Computed values

crystal  symmetry  method  result
La₂NiSnO₆  R-3, rhombohedral  r2SCAN+U  conventional cell volume (hexagonal axes, 30 atoms) 385.8 Å³; volume per atom 12.86 Å³
Al2S2Se  Cc  HSE  conventional cell volume 467.7 Å³; number of formula units Z 4; volume per atom 23.39 Å³
Co₃Al₂  R-3m, rhombohedral  r2SCAN+rVV10  conventional cell volume (hexagonal axes, 30 atoms) 382.1 Å³
Co7ZnB4  Cmmm  r²SCAN  conventional cell volume (Z = 4) 421.4 Å³
AgGa₃As₂Se₂  P-4m2, tetragonal  r2SCAN+rVV10  conventional cell volume (8 atoms) 188.3 Å³
Ta₃NbNi₄  I4mm, tetragonal  r²SCAN  conventional cell volume 228.6 Å³; number of formula units Z 2
Ag₃ZnGa₇  C2/m, monoclinic  r²SCAN  conventional cell volume (Z = 2) 404.1 Å³; volume per atom 18.37 Å³
ZrTiSnS₆  P3m1, trigonal  r2SCAN+D3(BJ)  conventional cell volume 194.7 Å³; number of formula units Z 1
TiW₄Ru₅  P4/mmm, tetragonal  GGA-PBEsol  conventional cell volume 144.8 Å³; number of atoms in the cell 10
Sn4F4I3Br  Cm  rVV10  conventional cell volume (Z = 2) 624.8 Å³
GaAl₃N₃Sb  Cm, monoclinic  HSE  conventional cell volume (Z = 2) 252.1 Å³
Zn2SSe  P3m1  Stillinger-Weber (force field)  conventional cell volume 85.70 Å³; number of formula units Z 1
Sr₂MgGa₇  P-4m2, tetragonal  r²SCAN  conventional cell volume (Z = 1) 213.6 Å³; volume per atom 21.36 Å³
Na2Ti2O5  C2/m  HSE  conventional cell volume (Z = 2) 270.2 Å³
ordered Hg₀.₆Zn₀.₄S₀.₆Se₀.₄  R3m, rhombohedral  Stillinger-Weber (force field)  conventional cell volume (hexagonal axes) 727.0 Å³; number of atoms in the cell 30
KCuIn₂S₄  I-42m, tetragonal  r2SCAN+rVV10  conventional cell volume (Z = 2) 403.8 Å³; volume per atom 25.24 Å³
NiNb  P2₁/m, monoclinic  BEEF-vdW  conventional cell volume 57.92 Å³; number of atoms in the cell 4; volume per atom 14.48 Å³
Ba₂Sr₂PdAu₂  C2/m, monoclinic  r²SCAN  conventional cell volume 510.6 Å³; number of atoms in the cell 14; volume per atom 36.47 Å³
YCoWO₆  P-31c, trigonal  PBE+U  conventional cell volume (18 atoms) 218.3 Å³
Mn4CuGaC2  P-6m2  r²SCAN  conventional cell volume (8 atoms) 89.20 Å³
Rb₂OsF₆  P-3m1, trigonal  r2SCAN+rVV10  conventional cell volume 141.8 Å³; number of formula units Z 1
FeSbO₄  I4₁md, tetragonal  HSE  conventional cell volume (24 atoms) 263.9 Å³
Ba3OS2  P-3m1  HSE  conventional cell volume 170.7 Å³; number of formula units Z 1
CsKTeBr4I2  I-4m2  HSE  conventional cell volume 731.7 Å³; number of formula units Z 2